spinel Ga2CdO4 (No. 227) | HSE06 | unit-cell volume: 638.4 Å³ | number of atoms in the cell: 56 | volume per atom: 11.40 Å³
Al2InN3 (No. 164) | PET-MAD-S 1.6 (machine-learned potential) | volume of the unit cell: 58.03 Å³ | number of atoms in the cell: 6